ZrVO4 [P2/c, No. 13], O 1s photoelectron line / HSE06 / EB measured from E_VBM 527.48 eV